L12 Pt3Y (Pm-3m)
functional: r2SCANh
unit cell volume (Z = 1): 68.28 Å³

cubic BAs (F-43m)
functional: optB88-vdW
unit cell volume (8 atoms): 112.9 Å³

InCu3 (P63/mmc)
functional: r2SCAN meta-GGA
conventional cell volume: 110.7 Å³
number of formula units Z: 2

SnZn2Cd2Ge3O12 (R3)
functional: GGA-PBEsol
volume of the conventional unit cell (hexagonal axes, 60 atoms): 662.7 Å³
volume per atom: 11.05 Å³

InNb3C2 (P63/mmc)
functional: r2SCAN meta-GGA
unit cell volume: 170.6 Å³
number of atoms in the cell: 12
volume per atom: 14.22 Å³

CaMgTe2 (I-42d)
functional: HSEsol
unit cell volume (16 atoms): 605.8 Å³

RuLuSr2O6 double perovskite
functional: r2SCAN meta-GGA
unit cell volume (20 atoms): 266.8 Å³
volume per atom: 13.34 Å³

BaHo3(OH)10F·H2O (P1)
functional: r2SCAN meta-GGA
cell volume (28 atoms): 263.2 Å³

In4NAs2P (R3m)
functional: GGA-PBEsol
volume of the unit cell (hexagonal axes): 578.1 Å³
number of atoms in the cell: 24

ZnMgSe2 (I-42d)
functional: r2SCAN+rVV10
cell volume V: 387.4 Å³
number of formula units Z: 4

TiZrHfTe5S (P1)
functional: rVV10
conventional cell volume: 263.2 Å³
number of formula units Z: 1

Au3Ge2 (Cmcm)
functional: r2SCAN meta-GGA
unit-cell volume: 379.4 Å³
number of formula units Z: 4
volume per atom: 18.97 Å³

BiScO3 (I4/mcm)
functional: PET-OMat-S (machine-learned potential)
unit cell volume (20 atoms): 311.0 Å³

HgNaF3 (R3c)
functional: PET-MAD-S 1.6 (machine-learned potential)
unit-cell volume (hexagonal axes, 30 atoms): 438.7 Å³

RbCs3Br2I2 (I4mm)
functional: revPBE
volume of the conventional unit cell: 799.5 Å³
number of formula units Z: 2

CuSrSb (P63/mmc)
functional: HSE06 hybrid DFT
cell volume V (6 atoms): 158.1 Å³